According to r2SCAN meta-GGA, AgInSTe (space group I2_12_12_1) has a unit cell volume (16 atoms) of 462.8 Å³.
According to revPBE, normal spinel ZnFe2O4 has a unit cell volume of 628.3 Å³ and a number of formula units Z of 8.
According to HSE06 hybrid DFT, Ca2LaLu (space group P4mm) has a volume of the conventional unit cell (Z = 1) of 156.8 Å³ and a volume per atom of 39.20 Å³.
At the MACE-MPA-0 (machine-learned potential) level, Hf2SnO6 (space group P-3m1) shows a volume of the conventional unit cell (9 atoms) of 98.78 Å³.
At the SCAN level, half-Heusler LiInSn (space group F-43m) shows a conventional cell volume of 298.5 Å³, a number of formula units Z of 4 and a volume per atom of 24.88 Å³.
At the r2SCAN meta-GGA level, scheelite LuNbO4 (space group I41/a) shows a volume of the conventional unit cell of 285.1 Å³, a number of formula units Z of 4 and a volume per atom of 11.88 Å³.
According to r2SCAN meta-GGA, Mg2PbBe2Te5 (space group R3m) has a unit cell volume (hexagonal axes) of 931.0 Å³ and a number of atoms in the cell of 30.
According to GGA-PBE, K2MgCl4 (space group I4/mmm) has a unit cell volume (Z = 2) of 393.8 Å³.
According to vdW-DF2, RuAl2 (space group I4/mmm) has a unit-cell volume (6 atoms) of 89.60 Å³.
According to r2SCAN meta-GGA, Mn2Rh3Ge (space group P-3m1) has a conventional cell volume of 82.74 Å³ and a number of formula units Z of 1.
According to r2SCAN meta-GGA, K2SrMgI4Br2 (space group Cmc2_1) has a conventional cell volume of 1664 Å³, a number of formula units Z of 4 and a volume per atom of 41.59 Å³.
At the OFR2 level, Ga3AsSb2 (space group P-3m1) shows a unit cell volume of 129.6 Å³ and a number of atoms in the cell of 6.
According to GGA-PBEsol, Hf7Mo (space group P4/mmm) has a unit cell volume (Z = 1) of 162.5 Å³ and a volume per atom of 20.32 Å³.
According to GGA-PBEsol, SrMg2Hg6 (space group Immm) has a unit cell volume of 428.9 Å³, a number of atoms in the cell of 18 and a volume per atom of 23.83 Å³.
According to r2SCAN meta-GGA, Mg2SnCdTe4 (space group C2/m) has a unit-cell volume of 453.5 Å³ and a number of formula units Z of 2.
According to DFT-LDA, Ba3Bi2 (space group P-3m1) has a cell volume V (5 atoms) of 217.2 Å³.
At the PET-OMAD-S (machine-learned potential) level, YAlN2 (space group R3m) shows a unit cell volume (hexagonal axes) of 169.3 Å³ and a number of atoms in the cell of 12.
At the HSE06 hybrid DFT level, Mg3Cu2In2 (space group R-3m) shows a unit cell volume (hexagonal axes, 21 atoms) of 407.6 Å³.
According to PET-OMat-S (machine-learned potential), Ba5Si (space group P4/mmm) has a volume of the conventional unit cell of 315.6 Å³, a number of atoms in the cell of 6 and a volume per atom of 52.60 Å³.
According to vdW-DF3-opt2, beta-HfB2O5 has a volume of the unit cell (Z = 4) of 272.6 Å³.
According to GGA-PBEsol, Cr3AlB4 (space group Pmmm) has a cell volume V of 68.10 Å³ and a number of formula units Z of 1.
According to MACE-MPA-0 (machine-learned potential), Pb2SeTe (space group Fd-3m) has a unit cell volume of 2097 Å³ and a number of formula units Z of 16.
At the r2SCAN meta-GGA level, BeMoO4 (space group P-43m) shows a unit cell volume of 62.10 Å³ and a number of atoms in the cell of 6.
At the PBE+D3(BJ) level, NbWS3Se (space group P3m1) shows a conventional cell volume (6 atoms) of 111.3 Å³ and a volume per atom of 18.55 Å³.
At the r2SCAN meta-GGA level, ReSi2 (space group I4/mmm) shows a cell volume (Z = 2) of 78.18 Å³.
According to r2SCAN meta-GGA, LiLa2OsO6 (space group P21/c) has a unit cell volume (Z = 2) of 248.6 Å³.
At the r2SCAN meta-GGA level, Ti3Si (space group P4_2/n) shows a cell volume of 523.8 Å³, a number of formula units Z of 8 and a volume per atom of 16.37 Å³.
According to SevenNet-0+D3(BJ) (machine-learned potential), BiSbSSe2 (space group Cm) has a volume of the conventional unit cell (20 atoms) of 527.5 Å³ and a volume per atom of 26.38 Å³.
At the r2SCAN meta-GGA level, SrCaTiNbO6 (space group F-43m) shows a cell volume of 493.2 Å³ and a number of atoms in the cell of 40.
At the rev-vdW-DF2 level, Sc2Ge2Te5 (space group P-3m1) shows a unit cell volume (9 atoms) of 256.8 Å³.
According to r2SCAN meta-GGA, TaWGeSi3 (space group Cm) has a volume of the conventional unit cell of 172.2 Å³ and a number of atoms in the cell of 12.
According to HISS, MnCo3 (space group P63/mmc) has a cell volume of 105.4 Å³ and a number of atoms in the cell of 8.